Calculated properties

r2SCAN gives B2Ir2RhSc in Cmmm, no. 65 a per-atom electron population of the occupied B(2p) states of 2.5 and an occupied B 2p band centre relative to E_F of -5.41 eV.